DFT results

r2SCAN predicts that Sn-119 Moessbauer spectrometry of Ca$_2$AgSn$_8$ [P4/mmm, tetragonal] has an average Mössbauer isomer shift (IS) referenced to CaSnO$_3$ or SnO$_2$ of 2.64 mm/s. r2SCAN+rVV10 predicts that the 119Sn Mössbauer spectrum of Sn4SBr6 [C2/m] has an average Mössbauer isomer shift (IS) referenced to CaSnO$_3$ or SnO$_2$ of 3.94 mm/s. r2SCAN gives Sn-119 Moessbauer spectrometry of Sn$_8$Bi [I4/mmm, tetragonal] an average Mössbauer isomer shift (IS) referenced to CaSnO$_3$ or SnO$_2$ of 2.90 mm/s. r2SCAN gives Sn-119 Moessbauer spectrometry of NiPd$_2$Sn$_8$ [P$\bar{1}$, triclinic] an average Mössbauer isomer shift (IS) referenced to CaSnO$_3$ or SnO$_2$ of 2.39 mm/s. r2SCAN+rVV10 gives Sn-119 Moessbauer spectrometry of Ba$_{14}$Sn$_3$As$_{12}$ [R3, rhombohedral] an average Mössbauer isomer shift (IS) referenced to CaSnO$_3$ or SnO$_2$ of 2.07 mm/s. r2SCAN predicts that Sn-119 Moessbauer spectrometry of Ba$_2$Ag$_3$ZnSn$_4$ [P$\bar{4}$m2, tetragonal] has an average Mössbauer isomer shift (IS) referenced to CaSnO$_3$ or SnO$_2$ of 2.11 mm/s. r2SCAN predicts that the 119Sn Mössbauer spectrum of Ca3Ag2Sn3 [Cmcm] has an average Mössbauer isomer shift (IS) referenced to CaSnO$_3$ or SnO$_2$ of 1.93 mm/s.